DFT (r2SCAN) predicts that orthorhombic BaIn4Ga2 (Cmmm, #65) has an unscreened Drude plasma frequency ħω_p of 5.39 eV, a minimum principal-axis bare plasma energy ħω_p,min of 4.95 eV, a lowest-energy plasmon of 10.96 eV, a Q_LSP (−ε′/ε″) at 633 nm of 0.67, a fraction of incident sunlight absorbed by an opaque specimen of 25 % and a daylight transmission at 10 nm thickness of 16 %.